First-principles data

Crystal & Space group & Method & Result \\
\hline
B1 YSb & - & r2SCAN+rVV10 & volume of the conventional unit cell (8 atoms) 236.4 Å³ \\
cubic InTaF$_{6}$ & Fm-3m & GGA-PBEsol & volume of the conventional unit cell 802.3 Å³; number of formula units Z 4; volume per atom 25.07 Å³ \\